Calculated properties

At the PET-OMAD-S (machine-learned potential) level, Pb2Cd3SnTe6 [P3m1] shows a unit cell volume of 355.7 Å³ and a number of atoms in the cell of 12.

According to r2SCAN, orthorhombic Hf₃CoSi₃ [Cmcm] has a unit cell volume of 440.4 Å³ and a number of formula units Z of 4.

At the r²SCAN+SOC level, trigonal TiNbMo₄ [P3̄m1] shows a unit cell volume (6 atoms) of 95.75 Å³.

According to LDA, hexagonal PdAg [P6̄m2] has a unit cell volume of 30.03 Å³ and a number of formula units Z of 1.

At the HSE06+D3 level, orthorhombic Ag₂GeTeSe₂ [Cmc2₁] shows a unit cell volume of 632.4 Å³ and a number of atoms in the cell of 24.

At the r²SCAN+rVV10 level, Sc4S [R-3m] shows a unit cell volume (hexagonal axes) of 339.6 Å³ and a number of formula units Z of 3.

According to BLYP, tetragonal TlSe has a unit cell volume of 549.4 Å³ and a number of formula units Z of 8.

According to r2SCAN, rhombohedral LaLuFe₂O₆ [R32] has a unit cell volume (hexagonal axes, 30 atoms) of 351.5 Å³.

According to PBEsol, cubic LaLu₃S₄ [Pm3̄m] has a unit cell volume (8 atoms) of 162.9 Å³.

According to r2SCAN, trigonal Co₂AlSn₂ [P3̄m1] has a unit cell volume of 79.08 Å³ and a number of formula units Z of 1.

At the PBEsol level, tetragonal SbO₂F [P4₂/mmc] shows a unit cell volume (8 atoms) of 118.7 Å³.

At the r²SCAN-L level, Y2IrZn [P4/mmm] shows a unit cell volume (Z = 1) of 85.18 Å³.